r2SCAN meta-GGA predicts that the Ru-Cu-Zn compound RuCuZn4 (Cmmm) has a volume of the unit cell of 193.8 Å³, a number of atoms in the cell of 12 and a volume per atom of 16.15 Å³.